Simulation summary

Sr3DyO4 (C2/m) by r2SCAN+rVV10 → unit cell volume 253.1 Å³, number of formula units Z 2
BiTaSe4 (P-6m2) by PBE+D3(BJ) → unit cell volume (Z = 1) 145.1 Å³, volume per atom 24.18 Å³
Al2S3 (Imm2) by MACE-MPA-0 (machine-learned potential) → unit cell volume 224.5 Å³, number of formula units Z 2, volume per atom 22.45 Å³
stillwellite-type CaBPO5 by r2SCAN → unit cell volume (24 atoms) 255.4 Å³
W2Nb2GeSi7 (P4mm) by BEEF-vdW → unit cell volume 172.4 Å³, number of atoms in the cell 12, volume per atom 14.37 Å³
Hf4VCN4 (I4mm) by MS0 (remark: doubtful: the cell isn't fully relaxed) → unit cell volume 226.8 Å³, number of atoms in the cell 20, volume per atom 11.34 Å³
rhombohedral LaCuO3 by PET-OMAD-S (machine-learned potential) → unit cell volume (hexagonal axes, Z = 6) 344.9 Å³
Ni5GeAl (P4/mmm) by TM → unit cell volume 83.41 Å³, number of atoms in the cell 7, volume per atom 11.92 Å³